DFT results

hexagonal Hf$_5$CuSn$_3$ (P6$_3$/mcm)
functional: r²SCAN
total spin moment: 0.00 μB per formula unit

AgMnOSe (P4/nmm)
functional: r²SCAN
magnetic moment: 0.00 μB/formula unit

orthorhombic VWO$_4$ (Cmmm)
functional: r²SCAN+U
total spin moment per formula unit: 3.0 μB

triclinic CrPtF$_6$ (P-1)
functional: HISS
remark: another spin order may be lower
total spin moment: 2.0 μB per formula unit

orthorhombic Cr$_3$BO$_6$ (Pnma)
functional: r²SCAN
remark: the magnetic order is undecided
total magnetic moment: 0.00 μB/formula unit

rhombohedral GeSb$_2$S$_4$ (R3m)
functional: vdW-DF-cx
magnetic moment: 0.00 μB per formula unit

Li12UMo5O24 (P1)
functional: HSE06
magnetic moment: 0.00 μB per formula unit

triclinic Mg$_8$V$_5$O$_{16}$ (P1)
functional: r²SCAN+U
magnetic moment: 0.00 μB per formula unit

orthorhombic CoPd$_3$Zr$_2$Si$_4$ (C222)
functional: LDA+SOC
remark: another spin order may be lower
magnetic moment per formula unit: 0.83 μB

rhombohedral NaBrF$_2$ (R-3m)
functional: PBE
total spin moment per formula unit: 0.00 μB

trigonal LiAgMn$_2$TiSe$_6$ (P312)
functional: PBEsol
remark: another spin order may be lower
total spin moment: 7.07 μB/formula unit

rhombohedral V$_2$ZnC (R-3m)
functional: r²SCAN
net magnetic moment: 0.00 μB per formula unit

monoclinic CdSn$_2$TeO$_8$ (C2/c)
functional: r²SCAN
net magnetic moment: 0.00 μB per formula unit

monoclinic mercurous sulfate (Hg$_2$SO$_4$) (C2/c)
functional: r²SCAN+D4
net moment: 0.00 μB/formula unit

orthorhombic ScCoGa (Cmcm)
functional: PBEsol
magnetic moment: 0.00 μB per formula unit

La2MnPdO6 (P21/c)
functional: r²SCAN
net moment m per formula unit: 0.00 μB

monoclinic Ba$_2$ZnGa (P2$_1$/m)
functional: revTPSS
net magnetic moment: 0.00 μB per formula unit

rhombohedral TiVO$_3$ (R3c)
functional: LAK
total spin moment: 0.00 μB/formula unit

triclinic Mg$_8$Hg$_3$ZnSe$_{12}$ (P1)
functional: HSEsol
total magnetic moment: 0.00 μB per formula unit

tetragonal NpCuPO (P4/nmm)
functional: r²SCAN
net moment: 0.00 μB/formula unit

tetragonal Sc$_2$ZrZn (P4/mmm)
functional: r²SCAN
total magnetic moment: 0.00 μB/formula unit

tetragonal ThPtGa$_3$ (I4mm)
functional: r²SCAN
magnetic moment: 0.00 μB/formula unit

tetragonal EuAg$_2$Si$_2$ (I4/mmm)
functional: PBEsol+U
remark: other calculations of this phase find no net moment
magnetic moment: 6.99 μB per formula unit

Sn7RuW8O32 (C2)
functional: r²SCAN
total spin moment: 0.00 μB/formula unit

orthorhombic NaSr$_5$Zn$_6$O$_{12}$ (Pmn2$_1$)
functional: r²SCAN
remark: the magnetic order is undecided
magnetic moment per formula unit: 0.92 μB

IrAu2 (I4/mmm)
functional: PBEsol
net magnetic moment: 0.22 μB/formula unit

cubic LaMn$_2$ (Fd-3m)
functional: PBEsol
remark: not the ground state
magnetic moment: 3.95 μB/formula unit

PaPtGe (Pnma)
functional: r²SCAN
magnetic moment: 0.00 μB/formula unit

triclinic Ba$_3$CS (P-1)
functional: r²SCAN
remark: the magnetic order is undecided
net magnetic moment: 0.01 μB/formula unit

monoclinic Sm$_2$Mo$_2$C$_3$ (P2$_1$/c)
functional: r²SCAN
remark: 4f moments left out
magnetic moment: 0.00 μB/formula unit

Mn2Ag5Ga (Pbam)
functional: MS0
remark: not the ground state
magnetic moment: 8.59 μB per formula unit

CaCu5-type YNi$_5$
functional: r²SCAN
total magnetic moment: 1.91 μB per formula unit